DFT results

At the hybrid DFT (HSE06) level, vanadium incorporated on the Ti sublattice (site 1 of 4) in Al11Ti4Zn (space group P4mm) (V doping level: 12.5%) shows a DOS near EF (about ±0.4 eV) of 0.269 states/eV per atom.